Simulation summary

Task: estimate the r2SCAN+rVV10 result for V2AlAs3 (Amm2) (remark: the magnetic order is undecided).
Answer: total spin moment 0.29 μB/formula unit

Task: estimate the r2SCAN+rVV10 result for monoclinic TiP3N6 (C2, monoclinic).
Answer: total magnetic moment 1.0 μB per formula unit

Task: estimate the PBEsol+U result for orthorhombic TiRuO4 (Cmmm, orthorhombic) (remark: other calculations of this phase find no net moment).
Answer: total magnetic moment 1.06 μB per formula unit

Task: estimate the r2SCAN+rVV10 result for orthorhombic Pb2S (Pmmn, orthorhombic).
Answer: net magnetic moment 0.00 μB per formula unit

Task: estimate the r2SCAN meta-GGA result for tetragonal BaTi4Cu2 (P4/nmm, tetragonal) (remark: the magnetic order is undecided).
Answer: total magnetic moment per formula unit 0.3 μB

Task: estimate the r2SCAN+rVV10 result for YAu2InSe5 (P21/m).
Answer: magnetic moment per formula unit 0.00 μB

Task: estimate the HSEsol result for triclinic TlMg11Se8S4 (P1, triclinic).
Answer: total spin moment 0.00 μB/formula unit

Q: What does r2SCAN meta-GGA give for Ba2MnO2(CO3) (Pmc21)?
A: The magnetic moment per formula unit is 0.00 μB.

Task: estimate the r2SCAN+D4 result for CdI2-type CoI2 (remark: in its own antiferromagnetic order).
Answer: magnetic moment per formula unit 0.00 μB

Q: What does r2SCAN+rVV10 give for monoclinic PdGa2Se4 (P2_1/c, monoclinic)?
A: The magnetic moment is 0.00 μB per formula unit.

Q: What does r2SCAN meta-GGA give for hexagonal DyGaAl (P6_3/mmc, hexagonal) (remark: 4f moments left out)?
A: The M_tot is 0.00 μB per formula unit.

Task: estimate the r2SCAN meta-GGA result for NbMnCoTl (F-43m) (remark: not the ground state).
Answer: magnetic moment per formula unit 4.2 μB

Task: estimate the r2SCAN meta-GGA result for Mg2Co3Ni (R-3m).
Answer: total spin moment 5.23 μB/formula unit

Task: estimate the mBEEF result for tetragonal Ni4MnFe3 (I4/mmm, tetragonal).
Answer: magnetic moment 14.29 μB per formula unit

Task: estimate the r2SCAN+rVV10 result for monoclinic InGaI3 (P2_1/m, monoclinic).
Answer: total magnetic moment 0.00 μB per formula unit

Q: What does r2SCAN+rVV10 give for cubic Rb2LiLaBr6 (Fm-3m, cubic)?
A: The net magnetic moment is 0.00 μB/formula unit.

Task: estimate the B3LYP result for paramelaconite (Cu4O3) (remark: in its own antiferromagnetic order).
Answer: magnetic moment 0.00 μB per formula unit

Q: What does r2SCAN meta-GGA give for monoclinic Ti7B3 (P2_1/m, monoclinic)?
A: The total magnetic moment is 0.00 μB per formula unit.

Q: What does r2SCAN+rVV10 give for trigonal Li2SrSiTe4 (P3_121, trigonal)?
A: The total spin moment per formula unit is 0.00 μB.

Task: estimate the r2SCAN+U result for BaMn(SO4)2 (P321) (remark: the magnetic order is undecided).
Answer: total spin moment per formula unit 5.00 μB

Task: estimate the r2SCAN+U result for monoclinic Co2TeO3 (C2/c, monoclinic).
Answer: total magnetic moment 0.00 μB per formula unit

Task: estimate the r2SCAN meta-GGA result for tetragonal LaIr2Ge2 (I4/mmm, tetragonal).
Answer: M_tot 0.00 μB per formula unit

Task: estimate the DFT (PBEsol) result for rhombohedral ScRuFe2O6 (R3, rhombohedral) (remark: another spin order may be lower).
Answer: net moment per formula unit 1.00 μB

Task: estimate the r2SCAN meta-GGA result for orthorhombic AlSi (Pmma, orthorhombic).
Answer: total magnetic moment per formula unit 0.00 μB

Q: What does r2SCAN+U give for triclinic Na2AgCu3O6 (P-1, triclinic)?
A: The net moment per formula unit is 0.00 μB.

Q: What does DFT (PBE) give for orthorhombic Mo2FeB2 (Pmc2_1, orthorhombic)?
A: The total magnetic moment is 0.00 μB/formula unit.

Q: What does r2SCAN meta-GGA give for cubic RuPd7 (Fm-3m, cubic)?
A: The total magnetic moment is 0.00 μB per formula unit.

Q: What does r2SCAN+rVV10 give for monoclinic Zn2MnWS6 (Pc, monoclinic)?
A: The M_tot is 0.00 μB per formula unit.

Task: estimate the r2SCAN meta-GGA result for tetragonal KBaPaO4 (P4/mmm, tetragonal).
Answer: total magnetic moment 0.00 μB/formula unit

Q: What does r2SCAN meta-GGA give for rhombohedral CaIn2O4 (R-3m, rhombohedral)?
A: The net magnetic moment is 0.00 μB/formula unit.

Task: estimate the r2SCAN meta-GGA result for tetragonal Cu3Be2H (I-4m2, tetragonal).
Answer: magnetic moment 0.00 μB/formula unit

Task: estimate the r2SCAN+U result for triclinic Cu32Cd15PdO64 (P1, triclinic) (remark: the magnetic order is undecided).
Answer: magnetic moment 1.95 μB per formula unit